DFT results

r2SCAN and r2SCAN+rVV10 predicts that Cd4SeS3 (space group Pmn21) has a largest electro-optic tensor element rij of 3.19 pm/V, a maximum electro-optic figure of merit n³r of 43.4 pm/V and a maximum electro-optic figure of merit n³r/ε (ε along the field) of 4.64 pm/V.